r2SCAN+D3(BJ) predicts that SrBi2O4 in C2/m has a unit cell volume (28 atoms) of 500.4 Å³ and a volume per atom of 17.87 Å³.
SCAN predicts that SrCaAgBi in F-43m has a unit cell volume (Z = 4) of 474.1 Å³ and a volume per atom of 29.63 Å³.
r2SCAN+rVV10 predicts that La4C2Se in R-3m has a unit cell volume (hexagonal axes) of 556.1 Å³, a number of formula units Z of 3 and a volume per atom of 26.48 Å³.
PET-OMAD-S (machine-learned potential) gives Pb4Se3S in Pm-3m a unit cell volume of 222.2 Å³ and a number of formula units Z of 1.
HSE06 hybrid DFT predicts that TaW2Mo13 in P4/mmm has a unit cell volume of 249.4 Å³ and a number of formula units Z of 1.
r2SCAN+rVV10 predicts that NbTe4 in P4/mcc has a unit cell volume of 294.3 Å³ and a number of formula units Z of 2.
HSE06 hybrid DFT gives GaAlS3 in Pnma a unit cell volume of 419.6 Å³, a number of atoms in the cell of 20 and a volume per atom of 20.98 Å³.
r2SCAN meta-GGA gives CsBaSb in F-43m a unit cell volume of 633.5 Å³, a number of formula units Z of 4 and a volume per atom of 52.79 Å³.
DFT (PBEsol) gives Pd6PbSb in Cm a unit cell volume of 775.2 Å³ and a number of formula units Z of 6.
r2SCAN meta-GGA gives Rb3SF in Pm-3m a unit cell volume (Z = 1) of 149.3 Å³.
DFT (PBEsol) predicts that Ag2CaSiSSe3 in Cm has a unit cell volume of 389.7 Å³, a number of atoms in the cell of 16 and a volume per atom of 24.36 Å³.
RPBE gives Cr2GeC MAX phase in P63/mmc a unit cell volume (Z = 2) of 92.56 Å³.